Cs$_{2}$CuPdO$_{4}$ (No. 38)
functional: r2SCAN meta-GGA
hull distance: 51 meV atom⁻¹
E$_{coh}$: 3.61 eV per atom
ρ$_{calc}$: 4.49 g/cc

Ba3CeSn2O9 (P-3m1)
functional: r2SCAN meta-GGA
hull distance: 1 meV atom⁻¹
E$_{coh}$: 5.61 eV per atom
ρ$_{calc}$: 6.81 g/cc
formation energy per atom including spin-orbit coupling: -2.795 eV per atom

Rb5OBrCl2 (Immm)
functional: r2SCAN+rVV10
hull distance: 32 meV atom⁻¹
E$_{coh}$: 3.05 eV per atom
ρ$_{calc}$: 3.18 g/cc

Cm$_{3}$SbO$_{7}$ (No. 63)
functional: r2SCAN meta-GGA
hull distance: 0.0 meV atom⁻¹
E$_{coh}$: 6.07 eV per atom
ρ$_{calc}$: 10.28 g/cc
total magnetic moment: 0.00 μB per formula unit
formation energy per atom including spin-orbit coupling: -2.980 eV per atom

La2ThTaO6Cl3 (Pm)
functional: r2SCAN meta-GGA
hull distance: 0.0 meV atom⁻¹
E$_{coh}$: 6.77 eV per atom
ρ$_{calc}$: 7.08 g/cc
formation energy per atom including spin-orbit coupling: -3.484 eV per atom

NaAgRuF$_{6}$ (No. 163)
functional: r2SCAN meta-GGA
hull distance: 16 meV atom⁻¹
E$_{coh}$: 3.81 eV per atom
ρ$_{calc}$: 4.38 g/cc

Sr$_{3}$Bi$_{2}$Se$_{6}$ (No. 166)
functional: r2SCAN+rVV10
hull distance: 32 meV atom⁻¹
E$_{coh}$: 3.94 eV per atom
ρ$_{calc}$: 5.85 g/cc
formation energy per atom including spin-orbit coupling: -1.425 eV per atom

Nb$_{2}$Ru$_{2}$BiAs (No. 6)
functional: r2SCAN meta-GGA
hull distance: 60 meV atom⁻¹
E$_{coh}$: 5.45 eV per atom
ρ$_{calc}$: 9.78 g/cc
formation energy per atom including spin-orbit coupling: -0.321 eV per atom

BaTmF$_{5}$ (No. 15)
functional: r2SCAN meta-GGA
remark: 4f levels left out
hull distance: 5 meV atom⁻¹
ρ$_{calc}$: 6.56 g/cc

RbTlIn$_{2}$Br$_{4}$ (No. 10)
functional: r2SCAN+rVV10
hull distance: 62 meV atom⁻¹
E$_{coh}$: 2.85 eV per atom
ρ$_{calc}$: 4.75 g/cc
formation energy per atom including spin-orbit coupling: -1.025 eV per atom

C$_{9}$H$_{10}$HoN$_{3}$O$_{9}$ (No. 2)
functional: r2SCAN+rVV10
remark: 4f levels left out
hull distance: 152 meV atom⁻¹
ρ$_{calc}$: 2.51 g/cc

RbPbBr$_{3}$ (rubidium lead bromide) (No. 62)
functional: r2SCAN+rVV10
hull distance: 2 meV atom⁻¹
E$_{coh}$: 3.13 eV per atom
ρ$_{calc}$: 5.11 g/cc
formation energy per atom including spin-orbit coupling: -1.400 eV per atom